First-principles data

Calculations on CaLuAlO$_{4}$ (Aem2, no. 39) with r2SCAN yield a heat of formation of -3.5 eV/atom.
Calculations on rhombohedral LaAlO$_{3}$ (at 8 GPa) with PBEsol (remark: without LO-TO splitting) yield a highest optical phonon frequency at Γ of 800 cm⁻¹.
Calculations on a sheet of Sb4Se3Te3 (C2/m) (1 layer) with PBE+D3(BJ) yield a cleavage energy E$_{cl}$ of 0.4 J m-2.
Calculations on La4Ac (R-3m) with PBEsol with the coupling to phonons yield a Sommerfeld constant γ of 38.35 mJ/(mol K²).
Calculations on ordered W$_{0.5}$Mo$_{0.5}$C (P$\bar{6}$m2, no. 187) with r2SCAN yield an electrical resistivity at 300 K of 10 uOhm cm.
Calculations on famatinite In$_{0.25}$Ga$_{0.75}$As with r2SCAN yield a total magnetic moment per atom of 0.0 μB/atom.
Calculations on WOBr$_{4}$ (I4, no. 79) with r2SCAN+rVV10 yield an average volume per atom of 26 Å³/atom.
Calculations on Sc$_{2}$Al$_{3}$Si$_{2}$ (C2/m, no. 12) with PBE yield a calculated electronic band gap of 0.0 eV.
With r2SCAN+D4, we obtain for YBiO$_{2}$Cl$_{2}$ (P4/nmm, no. 129) a calculated electronic band gap of 3.4 eV.
With r2SCAN+rVV10, we obtain for Cr$_{3}$TeCl$_{7}$ (P3m1, no. 156) a density ρ of 3.41 g/cm³ and a cohesive energy (E$_{coh}$) of 3.49 eV/atom.
With PET-OMAD-S (machine-learned potential), we obtain for YGaN$_{2}$ (P3m1, no. 156) a Hill shear modulus of 35.72 GPa, an aggregate Young's modulus Y (VRH) of 98.20 GPa, a second-order elastic constant C$_{11}$ of 183.8 GPa, a second-order elastic constant C$_{12}$ of 101.3 GPa, a second-order elastic constant C$_{13}$ of 106.6 GPa and a second-order elastic constant C$_{33}$ of 179.8 GPa.
With r2SCAN+U, we obtain for Li$_{2}$FeCl$_{5}$ (C2/c, no. 15) a maximum magnetic moment on an individual atom of 4.05 Bohr magnetons, a magnetisation μ$_{0M}$ of 0.00 T and an energy gain of the FM state over the most stable alternative spin configuration of -23 meV per magnetic atom.
With r2SCAN+rVV10, we obtain for Ir$_{2}$PoI$_{5}$ (P1, no. 1) (without spin polarization) an average volume per atom of 33 Å³/atom.
With PBEsol, we obtain for LiNiRuGe (Pnma, no. 62) a total magnetic moment per atom of 0.0 μB/atom.
With PBEsol, we obtain for AlBNAs (R3m, no. 160) a cell parameter a of 3.252 Å, a c-axis length of 16.26 Å, a density ρ of 4.240 g/cm³, a mean nearest-neighbour distance of 1.791 Å, a minimum first-shell distance around Al of 1.956 Å and a maximum distance from Al to its first-shell neighbors of 1.956 Å.
Calculations on Ac$_{7}$CoN$_{2}$ (P$\bar{3}$m1, no. 164) with r2SCAN yield a maximum magnetic moment on an individual atom of 1.66 Bohr magnetons, a magnetisation μ$_{0M}$ of 0.05 T, an abs((N_↑ − N_↓)/(N_↑ + N_↓)) at E$_{F}$ of 7 % and an energy gain of the FM state over the most stable alternative spin configuration of 30 meV per magnetic atom.
Calculations on InBAs$_{2}$ (P$\bar{4}$m2, no. 115) with PBEsol yield a second-order elastic constant C$_{44}$ of 53.75 GPa, a VRH Poisson's ratio of 0.278, an estimated Vickers hardness (empirical correlation) of 6.497 GPa, a speed of sound (longitudinal, polycrystalline) of 4.957 km s⁻¹, a transverse sound velocity v$_{t}$ of the polycrystalline aggregate of 2.748 km s⁻¹ and an elastic-constant Debye temperature T$_{D}$ of 335.4 K.
Calculations on MnFeCoSi (F$\bar{4}$3m, no. 216) with r2SCAN+rVV10 yield a heat of formation of -0.3 eV/atom.
Experiment gives Ru (P63/mmc) a bulk modulus of 320.8 GPa (298 K, isothermal). Calculations on Ru (Fm-3m) with PET-OMAD-S (machine-learned potential) yield a compression modulus of 327 GPa.
Calculations on CsLuZnSe$_{3}$ (Cmcm, no. 63) with r2SCAN+rVV10 yield an average volume per atom of 29 Å³/atom.
With PBE, we obtain for La2CoTiO6 (P21/c) a heat of formation of -2.8 eV/atom.
Calculations on RhTe$_{6}$Cl$_{3}$ (R$\bar{3}$c, no. 167) with r2SCAN+rVV10 yield a heat of formation of -0.4 eV/atom.
Calculations on TaVOs (P3m1, no. 156) with linear response in PBEsol yield a λ of 0.25.
With r2SCAN, we obtain for PtIn$_{2}$ (Fm$\bar{3}$m, no. 225) an electrical resistivity at 300 K of 6 uOhm cm.